Simulation summary

NaSiN(112̄3) in R3m
functional: r2SCAN+rVV10
remark: may be polar
surface energy: 1.0 J/m2

MgH₂OCl₂(001) in Pnma, 5.6 Å slab
functional: HSE06
surface energy: 0.3 J/m2

Li2GeAs2 in Fdd2, (110) surface
functional: r2SCAN+rVV10
remark: perhaps lowered by a distortion
surface energy: 0.8 J/m2

Sr6BiFe(BO3)6 in R-3, (02-21) surface
functional: r2SCAN+U
remark: may be polar
surface energy: 0.9 J/m2

Mg₂CdZn₂S₅(010) in Cm
functional: r2SCAN
surface energy: 0.5 J/m2

TaAgAu in P4/nmm, (101) surface, ending in half a plane of Au over TaAg
functional: r2SCAN
surface energy: 1.7 J/m2

B33 HfNi(001) in Cmcm, HfNi-terminated, with HfNi beneath
functional: r2SCAN
surface energy: 2.2 J/m2

Ti₃Sn₂(211) in P4/mbm
functional: r2SCAN
remark: perhaps lowered by a distortion
surface energy: 1.1 J/m2

VCoNi2Si5 in Imm2, (010) surface, 3.8 Å film
functional: SevenNet-l3i5 (machine-learned potential)
surface energy: 1.6 J/m2

Si2TeS3 in P21/c, (210) surface
functional: r2SCAN+rVV10
surface energy: 0.4 J/m2

Hf₃PtN(001) in Pnma
functional: r2SCAN
remark: perhaps lowered by a distortion
surface energy: 2.3 J/m2

Ba₂UCuO₆(100) in I4/m, 8.5 Å slab
functional: r2SCAN
surface energy: 1.0 J/m2